YMnPdSi2 [I-4m2, #119] by DFT-r2SCAN => unit-cell volume 169.7 Å³, number of atoms in the cell 10
silver indium telluride [Amm2, #38] by SevenNet-l3i5 (machine-learned potential) => unit-cell volume 1128 Å³, number of formula units Z 8, volume per atom 35.24 Å³
Ac4N3 [R-3m, #166] by DFT-r2SCAN => unit-cell volume (hexagonal axes, 21 atoms) 523.7 Å³
NbVMo2 [P4/mmm] by DFT-r2SCAN => unit-cell volume 62.09 Å³, number of atoms in the cell 4
half-Heusler HfCoSb by MS2 => unit-cell volume 215.0 Å³, number of atoms in the cell 12
CaCu2O2 [I41/amd, #141] by DFT-r2SCAN => unit-cell volume (20 atoms) 261.2 Å³, volume per atom 13.06 Å³
Sc2SbS [R-3m, #166] by vdW-DF3-opt1 => unit-cell volume (hexagonal axes, Z = 3) 247.2 Å³
CaMg2AsBi [P3m1, #156] by DFT-r2SCAN => unit-cell volume (Z = 1) 132.8 Å³
InAl4As2Sb3 [Cm, #8] by DFT (LDA) => unit-cell volume 536.0 Å³, number of atoms in the cell 20
La9Fe2Sn3 [P-3m1, #164] by SG4 => unit-cell volume 399.3 Å³, number of formula units Z 1
BiScO4 [I41md, #109] by r²SCANh => unit-cell volume 307.2 Å³, number of atoms in the cell 24
Cs2GaNbSe5 [C2, #5] by r²SCAN+rVV10 => unit-cell volume 1140 Å³, number of atoms in the cell 36